Computed values

Ag2Au6In (space group C2/m) / DFT-r2SCAN / PDOS(EF) of silver 4d orbitals per eV per atom of Ag 0.052 / PDOS(EF) of gold 5d orbitals per eV per atom of Au 0.079 / PDOS(EF) of indium 5s orbitals per eV per atom of In 0.13 / PDOS(EF) of indium 5p orbitals per eV per atom of In 0.44
Sc2Pd4Au3 (space group C2/m) / DFT-r2SCAN / PDOS(EF) of scandium 3d orbitals per eV per atom of Sc 0.68 / PDOS(EF) of palladium 4d orbitals per eV per atom of Pd 0.21 / PDOS(EF) of gold 5d orbitals per eV per atom of Au 0.081
Ti6MnSe2 (space group P-62m) / DFT-r2SCAN / PDOS(EF) of titanium 3d orbitals per eV per atom of Ti 0.75 / PDOS(EF) of manganese 3d orbitals per eV per atom of Mn 0.52 / PDOS(EF) of selenium 4p orbitals per eV per atom of Se 0.032
Y2BiSb (space group R-3m) / r2SCAN+rVV10 / PDOS(EF) of yttrium 4d orbitals per eV per atom of Y 0.14 / PDOS(EF) of bismuth 6s orbitals per eV per atom of Bi 0.00 / PDOS(EF) of bismuth 6p orbitals per eV per atom of Bi 0.093 / PDOS(EF) of antimony 5s orbitals per eV per atom of Sb 0.00 / PDOS(EF) of antimony 5p orbitals per eV per atom of Sb 0.077
Y4N3F (space group Cmmm) / DFT-r2SCAN / PDOS(EF) of yttrium 4d orbitals per eV per atom of Y 0.49 / PDOS(EF) of nitrogen 2p orbitals per eV per atom of N 0.059 / PDOS(EF) of fluorine 2p orbitals per eV per atom of F 0.041
Mg8Ag2Sn (space group Imm2) / DFT-r2SCAN / PDOS(EF) of silver 4d orbitals per eV per atom of Ag 0.022 / PDOS(EF) of tin 5s orbitals per eV per atom of Sn 0.046 / PDOS(EF) of tin 5p orbitals per eV per atom of Sn 0.33
MgRh6Ga5 (space group Immm) / DFT-r2SCAN / PDOS(EF) of rhodium 4d orbitals per eV per atom of Rh 0.19 / PDOS(EF) of gallium 4s orbitals per eV per atom of Ga 0.010 / PDOS(EF) of gallium 4p orbitals per eV per atom of Ga 0.089
Y3Rh4Zn (space group R-3m) / DFT-r2SCAN / PDOS(EF) of yttrium 4d orbitals per eV per atom of Y 0.32 / PDOS(EF) of rhodium 4d orbitals per eV per atom of Rh 0.20 / PDOS(EF) of zinc 3d orbitals per eV per atom of Zn 0.007
Ti3NiIr2Zn2Al (space group Amm2) / DFT-r2SCAN / PDOS(EF) of titanium 3d orbitals per eV per atom of Ti 1.07 / PDOS(EF) of nickel 3d orbitals per eV per atom of Ni 0.52 / PDOS(EF) of iridium 5d orbitals per eV per atom of Ir 0.24 / PDOS(EF) of zinc 3d orbitals per eV per atom of Zn 0.013 / PDOS(EF) of aluminum 3p orbitals per eV per atom of Al 0.41
ZrPdAl5 (space group P4/mmm) / DFT-r2SCAN / PDOS(EF) of zirconium 4d orbitals per eV per atom of Zr 0.73 / PDOS(EF) of palladium 4d orbitals per eV per atom of Pd 0.14 / PDOS(EF) of aluminum 3p orbitals per eV per atom of Al 0.24
Sc2Pt3Cu3 (space group Pmmm) / DFT-r2SCAN / PDOS(EF) of scandium 3d orbitals per eV per atom of Sc 0.44 / PDOS(EF) of platinum 5d orbitals per eV per atom of Pt 0.19 / PDOS(EF) of copper 3d orbitals per eV per atom of Cu 0.17
Hf2MnIr (space group P4/mmm) / DFT-r2SCAN / PDOS(EF) of hafnium 5d orbitals per eV per atom of Hf 0.15 / PDOS(EF) of manganese 3d orbitals per eV per atom of Mn 0.24 / PDOS(EF) of iridium 5d orbitals per eV per atom of Ir 0.29